First-principles data

HgMnSeTe [#115] | PET-OMat-S (machine-learned potential) (remark: not the ground state) | G_H: 12.35 GPa | aggregate Young's modulus Y (VRH): 33.59 GPa | single-crystal elastic constant C11: 62.06 GPa | single-crystal elastic constant C12: 24.82 GPa | single-crystal elastic constant C13: 35.33 GPa | single-crystal elastic constant C33: 46.00 GPa
(110) MgZr₃Pt₂PdAl₂ surface [#38], slab thickness = 6.9 Å | PBEsol | surface energy per unit area: 1.93 J m-2
KSrPmBr₆ [#163] | r2SCAN+rVV10 | conduction-band effective mass: 4.00 m₀
half-Heusler LuNiBi [#216] | r²SCAN (remark: signs depend on the cell's orientation) | piezo coefficient d14: 4.8 pC/N